At the r²SCAN level, CrU2Se6 (P21/c, no. 14) shows a sizes of spin moments (with spin-orbit coupling, Cr) of 2.77 μB, a sizes of spin moments (with spin-orbit coupling, U) of 1.69 μB and a net spin moment (with spin-orbit coupling) of 5.89 μB per formula unit.